First-principles data

At the DFT (r2SCAN) level, Ni2HfS2 (space group P-3m1) shows a net moment of 0.00 μB per formula unit.
According to DFT (r2SCAN), BaNi<sub>2</sub>Al (space group Pnma) has a net moment of 0.00 μB per formula unit.